Simulation summary

Task: estimate the r2SCAN result for ordered TiSb0.25As0.5P0.25 (space group P-3m1, No. 164) (remark: metallic, and in good metals electrons carry most of the heat).
Answer: B/G 1.67, longitudinal acoustic velocity 5.92 km/s, shear wave velocity 3.41 km/s, average sound speed v_avg 3.79 km/s, Debye temperature 431 K and amorphous limit of the lattice thermal conductivity 1.0 W m-1 K-1

Task: estimate the r2SCAN result for Al5Si (space group Cmmm, No. 65).
Answer: elastic constant C44 36.5 GPa, elastic constant C55 30.3 GPa and elastic constant C66 38.0 GPa

Task: estimate the r2SCAN result for Pt4BaSi4 (space group I4/m, No. 87).
Answer: n(Ba 5p) per atom summed over filled states 6.0, mean energy of the filled barium 5p states measured from the Fermi level -14.13 eV, n(Pt 5d) per atom summed over filled states 9.0, mean energy of the filled platinum 5d states measured from the Fermi level -4.65 eV, n(Si 3p) per atom summed over filled states 2.9 and mean energy of the filled silicon 3p states measured from the Fermi level -4.94 eV

Q: What does r2SCAN give for the (010) CuSmS2 surface (space group P2_1/c, No. 14) (top layer Sm, then S) (remark: 4f levels left out)?
A: The computed surface band gap is 1.41 eV.

Q: What does PBEsol+D3(BJ) give for TlAgSe2 (space group R-3m, No. 166)?
A: The density of states within about 0.2 eV of the Fermi energy is 0.587 states/eV per atom and the avg. Fermi velocity vF is 5.935 10⁵ m/s.

Q: What does r2SCAN give for Ba5Ga5Ge (space group P-6m2)?
A: The mean Bader atomic volume of barium is 30.3 Å3, the mean Bader atomic volume of gallium is 25.6 Å3 and the mean Bader atomic volume of germanium is 52.9 Å3.

Task: estimate the r2SCAN+rVV10 result for V4AgS8 (space group Pm, No. 6).
Answer: layer exfoliation energy 26.0 meV/Å², per-atom exfoliation energy 36 meV per atom, N(EF) of the monolayer 0.17 per eV per atom, vacuum potential jump across the isolated layer 0.08 eV and overall nucleus-to-nucleus thickness of the 2D sheet 10.10 Å

Task: estimate the r2SCAN+rVV10 with HSE06 band edges result for P at the Se position (PSe) in BaSe2 (barium diselenide) (space group C2/c, No. 15).
Answer: ZPL energy for hole capture by the -1 charge state 1.23 eV, relaxation energy E_rel (hole capture, initial charge -1) 0.48 eV, ⟨ħω⟩ (h⁺ capture, initial q = -1) 20 meV, lower-bound Huang-Rhys factor for capture of a hole by the defect with charge -1 23.4, classical hole capture barrier (q = -1) 0.30 eV and emission maximum assuming radiative hole capture by a center of charge -1 0.75 eV